Calculated properties

L12 FePt$_3$ in Pm$\bar{3}$m, #221 was studied in vdW-DF-C09 (remark: not the ground state), where its magnetic moment equals 4.21 μB/formula unit.
CoP2O6 in C2/c was studied in r2SCAN+U, where its total spin moment per formula unit equals 1.50 μB.
Within GGA-PBEsol, MnSn$_2$ in Pnnm, #58 (remark: not the ground state) is found to have a magnetic moment of 2.77 μB/formula unit.
BaO$_9$Si$_3$Ti in P$\bar{6}$c2, #188 was studied in r2SCAN meta-GGA, where its net magnetic moment equals 0.00 μB per formula unit.
Within r2SCAN+rVV10, YBr3 in R-3 is found to have a magnetic moment per formula unit of 0.00 μB.
NiBBi in C2/m was studied in r2SCAN+rVV10, where its magnetic moment equals 0.00 μB/formula unit.
AgAsNa in Cmcm, #63 was studied in r2SCAN meta-GGA, where its magnetic moment equals 0.00 μB per formula unit.
Within HSE06 hybrid DFT, La$_2$NNi$_2$O$_3$ in Fmmm, #69 (remark: another spin order may be lower) is found to have a magnetic moment of 1.00 μB/formula unit.